* Gd₂BeSi₃ (Fmmm): r2SCAN unit cell volume 879.8 Å³, number of formula units Z 8
* CaCu₅ (P6/mmm): r2SCAN unit cell volume (Z = 1) 88.44 Å³
* MgVI₄ (P2/m): r2SCAN+D3(BJ)-ATM unit cell volume (Z = 1) 201.4 Å³
* Mg₅In₂Al (I4/mmm): r2SCAN unit cell volume (16 atoms) 347.7 Å³, volume per atom 21.73 Å³
* CuFe₂CrS₅ (P2₁/m): r2SCAN unit cell volume 339.7 Å³, number of formula units Z 2
* WTa₃N₂ (Imm2): r2SCAN unit cell volume (12 atoms) 154.6 Å³, volume per atom 12.88 Å³
* Cr₈Al₃C (P422): r2SCAN unit cell volume 140.5 Å³, number of formula units Z 1, volume per atom 11.71 Å³
* Rb₃LiI₈ (Cm): rev-vdW-DF2 unit cell volume (24 atoms) 1121 Å³
* C15 TaV₂: PBEsol unit cell volume (Z = 8) 352.6 Å³
* NaInSnF₆ (P312): r2SCAN unit cell volume 160.5 Å³, number of formula units Z 1
* SrLa₄Mg (P4/mmm): MACE-MPA-0 (machine-learned potential) unit cell volume 224.5 Å³, number of formula units Z 1, volume per atom 37.42 Å³
* SrPb₃ (Pm3̄m): PBE unit cell volume 128.6 Å³, number of formula units Z 1
* Zr₃Si₃N₈ (P6̄): PBEsol unit cell volume (14 atoms) 189.3 Å³
* Cd₂SSe (P4/mmm): r2SCAN+rVV10 unit cell volume (4 atoms) 85.30 Å³
* Mg3Zn3S5Se (P3m1): r2SCAN unit cell volume (12 atoms) 259.8 Å³, volume per atom 21.65 Å³
* Ba(OH)F·H₂O (Cm): r2SCAN+rVV10 unit cell volume 148.1 Å³, number of atoms in the cell 14, volume per atom 10.58 Å³